{"formula": "tetragonal magnesium orthotitanate(103) slab", "xc": "r2SCAN", "remark": "may be polar", "surface energy per unit area [J/m^2]": 1.6}
{"formula": "K3HCl2", "sg": "Immm", "xc": "HSE06", "computed E_gap [eV]": 5.2}